* Mo₂SeS₃ [No. 187]: r²SCAN+rVV10 cell volume 224.2 Å³, number of atoms in the cell 12
* Al₄NP₂As [No. 6]: PET-OMAD-S (machine-learned potential) cell volume 143.4 Å³, number of atoms in the cell 8